First-principles data

| Compound | Space group | Method | Frequency of the strongest IR mode [1/cm] | Intensity of the strongest IR band [km/mol] | Combined IR intensity of all vibrational modes [km/mol] | ωLO,max [1/cm] |
|---|---|---|---|---|---|---|
| PtGeS4 | No. 12 | r2SCAN+rVV10 and r2SCAN | 275 | 358 | 1455 | 354 |
| Cu2TeS3 | No. 9 | r²SCAN | 210 | 227 | 1069 | 339 |
| FeInTeO6 | No. 102 | r2SCAN+U and HSE06 | 439 | 2004 | 7813 | 765 |
| PtAs2 | Pa-3 | r²SCAN | 246 | 205 | 502 | 253 |
| BaCa2Se3 | No. 164 | r2SCAN+rVV10 and r2SCAN | 168 | 962 | 1602 | 249 |
| ZnBeS2 | Cm | r²SCAN | 476 | 422 | 1805 | 607 |
| Mg5Se4S | No. 71 | r²SCAN | 205 | 1034 | 4861 | 348 |
| Ba4Ga2O7 | No. 14 | r²SCAN | 261 | 1026 | 8084 | 697 |
| KNbSi2O7 | No. 100 | r²SCAN | 951 | 3409 | 12460 | 1277 |
| La4Cu6MgS10 | P-1 | r²SCAN | 199 | 1333 | 8263 | 341 |
| Na2UTe2O10 | No. 12 | r²SCAN | 434 | 1820 | 9688 | 896 |
| Na2ZnB6O11 | No. 15 | r²SCAN | 1002 | 1675 | 15418 | 1545 |